With WC, we obtain for the (110) face of SrPtIn4 [Cmcm] (8.8-Å-thick slab) (remark: doubtful: it includes the strain energy of another functional's geometry) a surface energy σ of 0.96 J/m2.
Calculations on WTe2/W0.75Mo0.25Te2 bilayer with r2SCAN+rVV10 yield an interlayer binding energy of 17.22 meV/Å^2, an interface spacing of 3.913 Å and an interfacial dipole of -0.032 eV.
Calculations on a Te-for-Cl substitution in a sheet of scandium oxychloride (1 out of 8) with rSCAN (remark: doubtful) yield an electron affinity (EA) of 5.90 eV.
With r²SCAN, we obtain for MoCrFe4 [F-43m] a L* value of 84, a redness (a*) of -2, a CIELAB b* of 7 and a CIELAB chroma C* of 7.
With r2SCAN+rVV10, we obtain for Sr5OSe4 [I4] a compression modulus of 47 GPa.
Calculations on Sb-121 Moessbauer spectrometry of La2Pd4SnSb3 [P-4m2] with r²SCAN yield an average isomer shift relative to InSb of 1.30 mm/s.
Calculations on Ca2Ir2Zn3 [C2/m] with r²SCAN yield a σ_abs/V for a small spherical nanoparticle in water at λ = 400–700 nm of 22 μm²/μm³ and a σ_abs/V for a small spherical nanoparticle in water at λ = 700–1350 nm of 6.1 μm²/μm³.
With r²SCAN, we obtain for Mg5Rh6Te [Cmmm] a shortest Rh–Te distance of 2.64 Å and a shortest Mg–Rh distance of 2.65 Å.
With r²SCAN, we obtain for NaGaSi [P4/nmm] a formation energy of -0.07 eV/atom.
Calculations on TiRhIrPt [Pmmm] with r²SCAN yield a formation energy of -0.83 eV/atom.
With perturbation theory (r2SCAN), we obtain for InGa7N8 [Cm] an optical dielectric constant (AMSET input) of 5.7.
Calculations on GaV on amorphous Al2O3 with r2SCAN with HSE06 band edges (remark: a learned potential made the glass; doubtful) yield a hole injection barrier of 4.16 eV.
With r2SCAN+rVV10, we obtain for C10H12CoN6O6 [C2/c] a net spin moment of 0.09 μ_B/atom.
With r²SCAN, we obtain for TiTa2Nb3 [C2/m] a shortest Nb–Nb bond length of 2.81 Å, a shortest Ta–Nb distance of 2.83 Å and a shortest Ti–Nb distance of 2.84 Å.
With r2SCAN+U, we obtain for Na2FeReO6 [R-3] an E above hull of 60 meV per atom, a volumetric mass density of 5.77 g cm⁻³ and a DFT+SOC formation energy of -1.901 eV/atom.
Calculations on CdRhF6 [R-3] with r²SCAN yield a shortest Rh–F distance of 1.92 Å and a shortest Cd–F distance of 2.23 Å.
With GGA-PBEsol, we obtain for ZrTiPd [P4/nmm] (+1.6% equibiaxial strain in (001), other strain components zero) a wavenumber of the lowest-lying optical phonon at the Brillouin zone centre (negative if imaginary) of 82.53 cm-1.
With r2SCAN+U+rVV10, we obtain for CsAgCoCl4 [P21/m] an E above hull of 42 meV per atom and a volumetric mass density of 3.87 g cm⁻³.
Calculations on Pb2CdSe2Te [P3m1] with CAM-B3LYP yield a wavenumber of the lowest-lying optical phonon at the Brillouin zone centre (negative if imaginary) of -47.21 cm-1.
With PET-MAD-S 1.6 (machine-learned potential), we obtain for AgZn2InO4 [I-42m] (uniaxial strain ∥ [110]: -1%) a mean atomic volume of 13.7 Å³ per atom.
With r2SCAN with HSE06 band edges, we obtain for a Mg-for-Na substitution in RbNaZn2P2 [P-3m1] (defect formation energy minimized over growth conditions) (remark: further charges may be stable) a defect formation energy of the +1 charge state for EF at the valence band edge of -0.07 eV and a defect formation energy of the 0 charge state for EF at the valence band edge of 1.52 eV.
With r²SCAN, we obtain for CaNi3Al2 [P6/mmm] a mean atomic volume of 14.9 Å³ per atom.
With r²SCAN, we obtain for Pt4PdAu [P2/m] a mean atomic volume of 15.6 Å³ per atom.
Calculations on the Ga 2p XPS peak of Sr3Ga4O9 [P-1] (reference: gallium, in space group 64) with r²SCAN yield a core-electron binding energy (CEBE) measured from the VB top of 1115.10 eV, a core-level ΔEb of -1.30 eV, an initial-state core-level shift of -3.60 eV and a screening correction to the initial-state core-level shift of 2.29 eV.